First-principles data

1. BiAs (R3m), (0001) surface: r2SCAN+rVV10 specific surface energy 0.49 J/m^2
2. rhombohedral KDyS2(10-14) grown on trigonal SiO2(10-10): r2SCAN+rVV10 smallest cross-interface atomic separation 2.06 angstrom
3. Nb5PdPt4 (P4/mmm): DFT (r2SCAN) second-order elastic constant C11 439 GPa, second-order elastic constant C12 91.6 GPa, second-order elastic constant C13 172 GPa, second-order elastic constant C33 399 GPa, second-order elastic constant C44 148 GPa, second-order elastic constant C66 49.2 GPa
4. Bi4O5Br2 (P21): DFT (r2SCAN) rigidity modulus 22.1 GPa, elastic modulus (E) 55.2 GPa, Poisson coefficient 0.25, calculated density 7.93 g/cm³, bulk modulus −V(∂P/∂V) 34.8 GPa, universal anisotropy index A^U 0.65
5. orthorhombic cesium rubidium lithium bromide CsRbLi2Br4 (Amm2): hybrid DFT (HSE06) ΔHf -1.84 eV atom⁻¹
6. orthorhombic calcium tin oxide Ca2SnO4 (Imma): DFT (r2SCAN) (remark: without LO-TO splitting) ω_max(Γ) 610 1/cm
7. monoclinic strontium germanide Sr5Ge4 (C2/m): DFT (r2SCAN) shortest Ge–Ge distance 2.63 angstrom, closest Sr–Ge contact distance 3.22 angstrom
8. tetragonal CoPtSbO6 (P42nm): r2SCAN+U shifted to the HSE06 gap zero-frequency electronic refractive index 2.51, high-frequency dielectric constant ε∞ 6.28, n at 589 nm 2.91, optical anisotropy Δn in the long-wavelength limit 0.184, birefringence at 589 nm 0.139, direct absorption edge (α = 1 μm⁻¹) 2.23 eV
9. rhombohedral RbZn2(BO3)Br2 (R32), at a temperature of 300 K: DFT (r2SCAN) third- to second-order force ratio F3/F2 in percent at classical thermal displacements 18
10. monoclinic palladium platinum fluoride PdPtF6 (P21/c), at a temperature of 300 K: DFT (r2SCAN) third- to second-order force ratio F3/F2 in percent at classical thermal displacements 17, four-phonon scattering as a percentage of all scattering of heat-carrying phonons 15, percentage of lattice thermal conductivity from wave-like tunnelling 5
11. tetragonal Ir-Mn-Ga compound Ir2MnGa (P4/mmm), lattice parameters set to Ir2ZnGa values: MACE-MPA-0 (machine-learned potential) softest optical mode frequency at q = 0 (negative if unstable) 101.1 1/cm
12. rhombohedral zinc telluride ZnTe (R-3m), sheet, 1L: PBEsol+D3(BJ) electron band mass 0.09 m0
13. orthorhombic Ba-Pt-Sn compound BaPtSn2 (Cmcm): DFT (r2SCAN) mean atomic volume 27.6 Å3/atom
14. orthorhombic strontium calcium chromium fluoride SrCa2CrF8 (Pmmm): r2SCAN+U max. atomic-sphere spin moment ms 3.32 Bohr magnetons
15. Ti6C5F (P-3m1), (0001) surface: DFT (r2SCAN) (remark: perhaps lowered by a distortion) specific surface energy 0.13 J/m^2
16. monoclinic calcium silver oxide Ca5AgO6 (C2/m): DFT (r2SCAN) per-atom electron population of the occupied Ag(4d) states 9.6, occupied Ag 4d band centre relative to the VBM -3.18 eV, per-atom electron population of the occupied O(2p) states 5.3, occupied O 2p band centre relative to the VBM -1.81 eV
17. LaIrIn5 (P4/mmm): DFT (r2SCAN) ε″ (interband, 3 eV) 12, ε″ (interband, 5 eV) 8.5
18. tetragonal rubidium sodium vanadium oxide RbNa2VO4 (I-42m): DFT (r2SCAN) electric field gradient Vzz at O 1.45 ×10²¹ V/m², O-site field-gradient asymmetry parameter 0.10, magnitude of e²qQ/h at the O site 0.898 MHz, maximum oxygen nuclear quadrupole resonance (NQR) frequency 0.269 MHz
19. orthorhombic USI3 (Imma): r2SCAN+rVV10 electric field gradient Vzz at S 1.77 ×10²¹ V/m², S-site field-gradient asymmetry parameter 0.46, magnitude of e²qQ/h at the S site 2.97 MHz, maximum sulfur nuclear quadrupole resonance (NQR) frequency 1.54 MHz
20. orthorhombic potassium mercury bromide K2HgBr4 (Pbam): r2SCAN+rVV10 energy above hull (E_hull) 11 meV per atom, energy of cohesion 2.59 eV atom⁻¹, calculated density 4.34 g/cm³, formation energy with SOC -1.364 eV atom⁻¹ [experiment: K2HgBr4 (phase not stated): formation enthalpy -1.427 eV/atom]
21. RuAl(110)/layered boron nitride-type BN(0001): r2SCAN+rVV10 with HSE06 band edges Schottky barrier to the conduction band 3.02 eV
22. orthorhombic cobalt vanadium oxide CoVO4 (011) surface (Cmcm), on: anion: r2SCAN+U H adsorption energy at an anion site -1.74 eV
23. cubic scandium zirconium ruthenium telluride ScZr3Ru4Te4 (110) surface (P-43m): DFT (r2SCAN) (remark: on the ScZrRu2Te2 side of (110), C next to Ru and Zr, H to Ru) dissociative adsorption barrier of gas-phase CH4 (r2SCAN) 0.29 eV, r2SCAN CH4* dissociation barrier 0.54 eV, DFT-r2SCAN transition-state energy for bond cleavage in CH4 0.29 eV
24. orthorhombic neodymium hafnium sulfide Nd2HfS5 (Pnma), at a temperature of 300 K: DFT (r2SCAN) median mean free path of heat carriers 40 nm, median group velocity of heat-carrying phonons 2.4 km s⁻¹, median heat-carrier lifetime 15 ps
25. orthorhombic Y-Sc-Pd-Zn compound YScPdZn (Amm2): PET-OMat-S (machine-learned potential) (remark: without LO-TO splitting) ω_max(Γ) 199 1/cm
26. tetragonal Ni6SiTe2 (I4mm): DFT (r2SCAN) plasma frequency 3.72 eV, root-mean-square Fermi velocity 3.73 ×10⁵ m/s, electrical resistivity times electron MFP 14.4 ×10⁻¹⁶ Ω m², smallest intraband plasma frequency 2.22 eV, largest intraband plasma frequency 4.27 eV, electrical resistivity times electron mean free path (ρ·λ) for transport along the best axis 10.9 ×10⁻¹⁶ Ω m²
27. rhombohedral Sr-Pt-Ga compound SrPtGa2 (R-3m): DFT (PBEsol) calculated band gap 0.00 eV
28. tetragonal Ni-Cu compound Ni3Cu4 (I4/mmm): DFT (r2SCAN) magnetic moment per atom 0.19 μB/atom
29. tetragonal Na7O2At3 (I4/mmm): DFT (r2SCAN) ΔHf -1.33 eV atom⁻¹
30. orthorhombic sodium copper titanium sulfide NaCuTiS3 (Pnma): hybrid DFT (HSE06) calculated minimum direct energy gap 0.96 eV, calculated band gap with SOC 0.95 eV, calculated lowest direct bandgap including spin-orbit interaction 0.95 eV
31. monoclinic TiO(201) grown on β-BaCu4S3(011): r2SCAN+rVV10 (remark: this method failed a lab check: work of separation) W_sep 2.02 J/m^2
32. hexagonal Sr-Pd-Cu compound SrPdCu (P-6m2): DFT (r2SCAN) rigidity modulus 25.4 GPa, elastic modulus (E) 66.9 GPa, Poisson coefficient 0.32, calculated density 6.30 g/cm³, bulk modulus −V(∂P/∂V) 57.6 GPa, universal anisotropy index A^U 0.24